{"compound": "BaSrHgSn", "space_group": "F-43m", "method": "r²SCAN with spin-orbit coupling", "r2SCAN VBM valley splitting [meV]": 0.000}
{"compound": "Bi2Li3Y", "space_group": "Pmn2_1", "method": "r²SCAN with spin-orbit coupling", "r2SCAN VBM valley splitting [meV]": 0.000}
{"compound": "cubic perovskite Br3CsPb", "method": "r²SCAN with spin-orbit coupling", "r2SCAN VBM valley splitting [meV]": 0.000}
{"compound": "ordered Sb2Te1.5Se1.5", "space_group": "Cm", "method": "r²SCAN with spin-orbit coupling", "r2SCAN VBM valley splitting [meV]": 0.000}